DFT results

Compound & Symmetry & Functional & Remark & Theoretical absorption onset relative to the band gap [eV] & Direct absorption edge (α = 10 μm⁻¹) [eV] & Coefficient of direct absorption for 589 nm light [per μm] & Ideal solar cell efficiency for a 0.5 μm thick absorber with direct absorption only [%] \\
\hline
MoWTe$_2$Se$_2$ & P$\bar{6}$m2, #187 & r2SCAN+rVV10 shifted to the HSE06 gap & - & 0.84 & 1.56 & 21 & 10.6 \\
TaLaON$_2$ & Pmc2$_1$, #26 & r2SCAN shifted to the HSE06 gap & - & 0.58 & 3.12 & 0.00 & 7.9 \\
RbEr2Cu3Se5 & Cmcm & r2SCAN shifted to the HSE06 gap & 4f levels left out & 0.38 & 2.83 & 0.00 & 11.9 \\
CuYSrSe$_3$ & Cmcm, #63 & r2SCAN shifted to the HSE06 gap & - & 0.71 & 3.56 & 0.00 & 9.0 \\